{"compound": "CdHgSeS", "space_group": "R3m", "system": "1 + 1 superlattice", "method": "r2SCAN meta-GGA", "D_calc [g cm⁻³]": 7.982, "mean distance to the closest neighbouring atom [angstrom]": 2.776, "lattice constant a [angstrom]": 3.963, "cell length c [angstrom]": 19.46, "average bond length from Se to its 6 closest atoms [angstrom]": 2.841, "average bond length from S to its 6 closest atoms [angstrom]": 2.770}
{"compound": "Ca2RhIrSn4", "space_group": "No. 38", "method": "r2SCAN meta-GGA", "per-atom electron population of the occupied Rh(4d) states": 8.6, "centroid of the occupied Rh 4d PDOS (E_F = 0) [eV]": -2.52, "per-atom electron population of the occupied Ir(5d) states": 8.3, "centroid of the occupied Ir 5d PDOS (E_F = 0) [eV]": -2.68, "per-atom electron population of the occupied Sn(5s) states": 1.5, "centroid of the occupied Sn 5s PDOS (E_F = 0) [eV]": -7.75}
{"compound": "Cs2LiTiCl6", "space_group": "No. 71", "method": "r2SCAN+U+rVV10 shifted to the HSE06 gap", "refractive index in the long-wavelength limit": 1.79, "ion-clamped dielectric constant": 3.20, "real part of the complex refractive index at 589 nm": 1.82, "direct-transition absorption onset at α = 1 × 10⁴ cm⁻¹ [eV]": 2.89, "theoretical energy difference ΔE (absorption onset minus band gap) [eV]": 0.33, "direct-transition absorption onset at α = 10 × 10⁴ cm⁻¹ [eV]": 4.63}
{"compound": "Na2MgSiSe4", "space_group": "No. 121", "system": "in the Na2CdSiSe4 lattice", "method": "DFT (PBEsol)", "lowest Γ-point phonon frequency excluding acoustic modes (imaginary reported as negative) [cm^-1]": 62.18, "ε_∞ (isotropic average)": 5.748, "mean long-wavelength refractive index": 2.397, "linear birefringence (e-ray index minus o-ray index)": 0.154}
{"compound": "CaGeN2(001) with a GaAs(100) overlayer", "method": "r2SCAN+rVV10 with HSE06 band edges", "hole barrier from GaAs into CaGeN2 [eV]": 1.61, "electron barrier from CaGeN2 into GaAs [eV]": -1.09}
{"compound": "orthorhombic perovskite BaTiO3", "system": "shear strain of +1.5% between the [010] and [100] directions", "experiment": "unstrained BaTiO3 (phase not stated): electron mass 10 m_e (smallest effective mass, slightly oxygen-deficient)", "method": "HSE06 hybrid DFT", "effective mass of electrons [m_e]": 0.80}
{"compound": "wurtzite ZnO", "system": "complex of N at the O position and a H interstitial", "method": "r2SCAN meta-GGA", "(0/+1) level relative to the valence band maximum [eV]": -0.18}
{"compound": "CaMgSbI", "system": "atomically thin sheet, bilayer, one layer rotated by 180°, I directly above Ca", "method": "HSEsol", "theoretical E_gap [eV]": 2.05}
{"compound": "Na5Ca2Al(PO4)4", "space_group": "No. 9", "method": "r2SCAN meta-GGA", "band gap E_g neglecting spin-orbit coupling (r2SCAN) [eV]": 5.50}
{"compound": "PdAu5Bi4", "space_group": "I4", "method": "r2SCAN meta-GGA", "modulus of the bismuth nuclear quadrupole coupling e²Qq/h [MHz]": 138, "position of the highest-frequency peak in the bismuth NQR spectrum [MHz]": 23.0}
{"compound": "CaRu2Al10", "space_group": "No. 63", "method": "r2SCAN meta-GGA", "modulus of the ruthenium nuclear quadrupole coupling e²Qq/h [MHz]": 35.9, "position of the highest-frequency peak in the ruthenium NQR spectrum [MHz]": 10.3}
{"compound": "6H-SrIrO3", "system": "neutral missing Sr atom, 8f position, fractional coordinates 0.02, 0.33, 0.6, strontium-rich environment", "method": "r2SCAN meta-GGA", "formation enthalpy [eV]": 6.48}
{"compound": "K2UAs2O9", "space_group": "No. 59", "method": "r2SCAN meta-GGA", "V_zz at the U nucleus [×10²¹ V/m²]": 97.0, "EFG asymmetry parameter η at the U site": 0.08}
{"compound": "CrN", "space_group": "No. 186", "experiment": "CrN (NaCl type, Fm-3m): density 6.1 g/cm³ (X-ray density, X-ray powder diffraction)", "method": "DFT (PBEsol)", "D_calc [g cm⁻³]": 6.958, "mean distance to the closest neighbouring atom [angstrom]": 1.963, "lattice constant a [angstrom]": 5.354, "cell length c [angstrom]": 5.077, "average of the 6 shortest interatomic distances from the Cr site [angstrom]": 2.002}
{"compound": "La3NpO6Cl3", "space_group": "P63/m", "method": "r2SCAN meta-GGA", "shortest Np–O bond length [angstrom]": 2.08, "shortest La–O bond length [angstrom]": 2.45, "shortest La–Cl bond length [angstrom]": 3.05}
{"compound": "Ca5InAl2", "space_group": "I4/mcm", "system": "(101) surface, ending in Ca over In", "method": "r2SCAN meta-GGA", "workfunction [eV]": 2.93}
{"compound": "TiTeSe", "space_group": "No. 10", "method": "r2SCAN+rVV10", "ħω_p (intraband, unscreened) [eV]": 1.73, "lowest of the three principal unscreened plasma energies [eV]": 0.82, "energy of the lowest-lying plasmon [eV]": 6.37, "solar absorptance at zero transmittance [%]": 57, "daylight transmittance of a 10 nm film [%]": 46, "width of the energy range where the principal components of Re ε differ in sign [eV]": 0.11}
{"compound": "KCr5Te6Se2", "space_group": "No. 12", "method": "r2SCAN+rVV10", "local magnetic moment on Se [μ_B]": -0.15}
{"compound": "Fe8Al3", "space_group": "R-3m", "method": "DFT (PBEsol)", "E_form [eV/atom]": -0.21}
{"compound": "PtSnS4", "space_group": "No. 10", "method": "r2SCAN+rVV10", "m_e* (20° from a*) [m_e]": 0.50, "conduction-band effective mass along b [m_e]": 0.62, "m_e* (20° from [001]) [m_e]": 0.70}
{"compound": "Ho2Si4CN6", "space_group": "No. 14", "system": "missing Si atom, crystallographic site 4e, x/a = 0.18, y/b = 0.23, z/c = 0.66", "method": "r2SCAN with HSE06 band edges", "remark": "further charges may be stable; 4f levels left out", "(+2/+4) level relative to the valence band maximum [eV]": 0.62, "(+2/+4) level's depth below the conduction band minimum [eV]": 3.80, "(−3/+2) level relative to the valence band maximum [eV]": 2.34, "(−3/+2) level's depth below the conduction band minimum [eV]": 2.08, "(−4/−3) level relative to the valence band maximum [eV]": 2.53, "(−4/−3) level's depth below the conduction band minimum [eV]": 1.90}
{"compound": "FeAsS", "space_group": "No. 14", "method": "HSE06, with r2SCAN's spin-orbit correction", "theoretical absorber energy bandgap (E_g) in the photodiode [eV]": 1.30}
{"compound": "Zr2Cu2GeSiAs2", "space_group": "P-4m2", "method": "r2SCAN meta-GGA", "bulk modulus K [GPa]": 129}
{"compound": "ZrPd9Te2", "space_group": "No. 123", "method": "r2SCAN meta-GGA", "g(E_F) [per eV per atom]": 0.56}
{"compound": "Na2CrSnBr6", "space_group": "No. 1", "method": "r2SCAN+U+rVV10", "E_above_hull [meV/atom]": 55, "D_calc [g cm⁻³]": 3.97, "energy of formation including the spin-orbit interaction [eV/atom]": -1.198}
{"compound": "SrPd4F12", "space_group": "No. 204", "method": "r2SCAN meta-GGA", "remark": "has imaginary modes; without LO-TO splitting", "ω_max(Γ) [cm^-1]": 524}
{"compound": "Sc2RuZn2", "space_group": "No. 139", "system": "Mg at the Zn position, 1 of 10 replaced", "method": "r2SCAN meta-GGA", "N(E) within ~0.4 eV of E_F [states/eV per atom]": 0.349}
{"compound": "Cu2InGaS4", "space_group": "No. 82", "method": "HSE06 + SOC", "intrinsic S_aa(900 K) [uV/K]": -588, "Seebeck coefficient along c at zero doping and T = 900 K [uV/K]": -545}
{"compound": "Ag3TaTe4", "space_group": "No. 215", "system": "H interstitial", "method": "r2SCAN, against HSE06's band edges", "donor energy level below the bottom of the conduction band [eV]": 1.38, "acceptor energy level E_A measured from the top of the valence band [eV]": 0.78, "energy separation between the deepest defect level and the nearest band edge [eV]": 0.78, "E_f(H_i⁺, E_F = E_VBM) [eV]": 1.46}
{"compound": "SrAs2O6", "space_group": "P-31m", "system": "Ni on As's site", "method": "r2SCAN with HSE06 band edges", "no-phonon line energy for electron trapping by the defect in charge state 0 [eV]": 3.59, "reorganisation energy λ for electron capture by a centre of charge 0 [eV]": 0.86, "mean energy of the phonons coupled to electron capture by a center of charge 0 [meV]": 62, "Huang–Rhys factor S (lower bound, electron capture, q = 0)": 13.9, "classical electron capture barrier for charge state 0 [eV]": 2.17, "E_em (radiative e⁻ capture, initial charge 0) [eV]": 2.73}
{"compound": "CaPd7Te2", "space_group": "No. 139", "method": "r2SCAN meta-GGA", "volume-specific absorption cross-section σ_abs/V of a small sphere in H₂O (400–700 nm) [μm²/μm³]": 20, "volume-specific absorption cross-section σ_abs/V of a small sphere in H₂O (700–1350 nm) [μm²/μm³]": 7.4}
{"compound": "LiAlSe2(010) slab", "space_group": "No. 33", "system": "8.3 Å thick film", "method": "optB88-vdW", "surface ionization potential (IP) [eV]": 6.23}